r2SCAN predicts that AgMgIrF6 (#163) (temperature: 300 K) has a lattice contribution to the thermal conductivity parallel to a of 2.4 W/(m·K), a κph ∥ b of 2.4 W/(m·K) and a c-axis phonon thermal conductivity kph of 0.95 W/(m·K).
r2SCAN+rVV10 gives ordered Sr0.5Ca0.5Te0.5Se0.5 (#160) (temperature: 600 K) a lattice contribution to the thermal conductivity parallel to a of 2.5 W/(m·K), a κph ∥ b of 2.5 W/(m·K) and a c-axis phonon thermal conductivity kph of 2.8 W/(m·K).
r2SCAN predicts that YSc(AsO4)2 (#119) (temperature: 600 K) has a phonon thermal conductivity of 3.8 W/(m·K), a lattice thermal conductivity κ_pure of isotopically pure material of 3.8 W/(m·K), a lattice contribution to the thermal conductivity with 100 nm grains of 3.2 W/(m·K), a lattice thermal diffusivity (D_lat) of 1.2 mm²/s, a volumetric heat capacity at constant volume of 3.04 MJ/(m³ K) and a Cv-weighted anharmonic phonon linewidth as % of frequency of 4.2.
r2SCAN predicts that Zn3BeS4 (#121) (temperature: 600 K) has a lattice contribution to the thermal conductivity parallel to a of 8.1 W/(m·K), a κph ∥ b of 8.1 W/(m·K) and a c-axis phonon thermal conductivity kph of 8.5 W/(m·K).
r2SCAN gives BaNd2PdO5 (#127) (temperature: 600 K) a lattice contribution to the thermal conductivity parallel to a of 1.7 W/(m·K), a κph ∥ b of 1.7 W/(m·K) and a c-axis phonon thermal conductivity kph of 1.8 W/(m·K).
r2SCAN+rVV10 predicts that Ba2Zn2Sb2O (#194) (temperature: 300 K) has a phonon thermal conductivity of 3.3 W/(m·K), a lattice thermal conductivity κ_pure of isotopically pure material of 3.4 W/(m·K), a lattice contribution to the thermal conductivity with 100 nm grains of 2.4 W/(m·K), a lattice thermal diffusivity (D_lat) of 2.2 mm²/s, a volumetric heat capacity at constant volume of 1.51 MJ/(m³ K) and a Cv-weighted anharmonic phonon linewidth as % of frequency of 1.6.
r2SCAN+rVV10 gives Ga4SbAs3 (P-43m) (at 300 K) a phonon thermal conductivity of 29 W/(m·K), a lattice thermal conductivity κ_pure of isotopically pure material of 29 W/(m·K), a lattice contribution to the thermal conductivity with 100 nm grains of 11 W/(m·K), a lattice thermal diffusivity (D_lat) of 18 mm²/s, a volumetric heat capacity at constant volume of 1.62 MJ/(m³ K) and a Cv-weighted anharmonic phonon linewidth as % of frequency of 0.58.
r2SCAN gives Ag2CdSiTeS3 (#8) (temperature: 300 K) a lattice contribution to the thermal conductivity parallel to a of 0.64 W/(m·K), a κph ∥ b of 0.61 W/(m·K) and a c-axis phonon thermal conductivity kph of 0.58 W/(m·K).